When KRaEuWO6 (F-43m) is calculated with r²SCAN, the effective density of states in the valence band at 300 K is 1.4e+20 cm^-3, the energy separation to the next valence band of the same spin is 0.00 eV and the absolute VBM↑–VBM↓ separation is 0.35 eV.
When K2HgAcF8 (No. 2) is calculated with r²SCAN, the effective density of states in the valence band at 300 K is 1.1e+21 cm^-3, the energy separation to the next valence band of the same spin is 0.24 eV and the absolute VBM↑–VBM↓ separation is 0.16 eV.